Calculations on HoNiB4 (I4/mmm) with r2SCAN yield a Re(ε) at 633 nm of 1.0 and an imaginary permittivity ε″ at 633 nm of 18.
With r2SCAN, we obtain for HfZrBi (No. 62) a Re(ε) at 633 nm of 5.1 and an imaginary permittivity ε″ at 633 nm of 20.
Calculations on Pd₂AuGa₂ (No. 127) with r2SCAN yield a Re(ε) at 633 nm of 1.3 and an imaginary permittivity ε″ at 633 nm of 17.
Calculations on LaCu₂Ge₂ (No. 129) with r2SCAN yield a Re(ε) at 633 nm of 0.95 and an imaginary permittivity ε″ at 633 nm of 17.
With r2SCAN, we obtain for MgCrAu6 (P4/mmm) a Re(ε) at 633 nm of -12 and an imaginary permittivity ε″ at 633 nm of 11.
Calculations on La₆YAl (No. 123) with r2SCAN yield a Re(ε) at 633 nm of -15 and an imaginary permittivity ε″ at 633 nm of 23.
Calculations on Y2MgRu (P4/mmm) with r2SCAN yield a Re(ε) at 633 nm of 1.2 and an imaginary permittivity ε″ at 633 nm of 20.
With r2SCAN, we obtain for Sc₈RuAg₂ (No. 12) a Re(ε) at 633 nm of 1.9 and an imaginary permittivity ε″ at 633 nm of 17.
With r2SCAN, we obtain for Ti₄GaAl (No. 12) a Re(ε) at 633 nm of 2.6 and an imaginary permittivity ε″ at 633 nm of 23.
With r2SCAN, we obtain for Hf₃PtCu₂ (No. 164) a Re(ε) at 633 nm of -5.0 and an imaginary permittivity ε″ at 633 nm of 14.
Calculations on Hf₄Zr₃Ti (No. 25) with r2SCAN yield a Re(ε) at 633 nm of -0.95 and an imaginary permittivity ε″ at 633 nm of 29.
With r2SCAN, we obtain for Mg₄Pt₂Au (No. 166) a Re(ε) at 633 nm of -15 and an imaginary permittivity ε″ at 633 nm of 17.
With r2SCAN, we obtain for Sc₃Rh₄Si₄ (No. 71) a Re(ε) at 633 nm of 2.9 and an imaginary permittivity ε″ at 633 nm of 21.
Calculations on ScSe₅ (No. 63) with r2SCAN+rVV10 yield a Re(ε) at 633 nm of -4.2 and an imaginary permittivity ε″ at 633 nm of 14.
With r2SCAN+rVV10, we obtain for RhBi₂ (No. 12) a Re(ε) at 633 nm of 0.15 and an imaginary permittivity ε″ at 633 nm of 27.
With r2SCAN, we obtain for TiRuSi (No. 62) a Re(ε) at 633 nm of 10 and an imaginary permittivity ε″ at 633 nm of 27.
With r2SCAN, we obtain for La₃Rh₂Ge₄ (No. 12) a Re(ε) at 633 nm of 3.0 and an imaginary permittivity ε″ at 633 nm of 13.
Calculations on SrRhCu₂ (No. 59) with r2SCAN yield a Re(ε) at 633 nm of 0.28 and an imaginary permittivity ε″ at 633 nm of 19.
Calculations on MgAg₂Ga₃ (No. 26) with r2SCAN yield a Re(ε) at 633 nm of -25 and an imaginary permittivity ε″ at 633 nm of 27.
With r2SCAN, we obtain for Cu₂Au₃Ge (No. 123) a Re(ε) at 633 nm of -16 and an imaginary permittivity ε″ at 633 nm of 15.
With r2SCAN, we obtain for TaNi5Zn4 (P4/mmm) a Re(ε) at 633 nm of -8.5 and an imaginary permittivity ε″ at 633 nm of 17.
Calculations on CrPdAs (No. 189) with r2SCAN yield a Re(ε) at 633 nm of 6.7 and an imaginary permittivity ε″ at 633 nm of 20.
Calculations on TiIr3B4 (P63/m) with r2SCAN yield a Re(ε) at 633 nm of 12 and an imaginary permittivity ε″ at 633 nm of 24.
Calculations on Ca3Au8Sb (R3m) with r2SCAN yield a Re(ε) at 633 nm of -7.6 and an imaginary permittivity ε″ at 633 nm of 17.